| Compound | Theory | Shortest distance across [Å] | Interface dipole [eV] |
|---|---|---|---|
| fergusonite GdNbO4(22-1) with a fcc Ag(111) overlayer, coincidence cell 4 | r2SCAN+rVV10 | 2.22 | 0.322 |
| zinc-blende AlSb(110) with a cubic ScAl3(100) overlayer, coincidence cell 2 | r2SCAN+rVV10 | 2.62 | -0.672 |
| Fm-3m ThP(100) on R-3m RbLuO2(0001) | r2SCAN+rVV10 | 3.71 | 1.45 |
| rhombohedral AgScO2(0001) with a fcc Ni(111) overlayer | r2SCAN+rVV10 | 2.50 | 1.07 |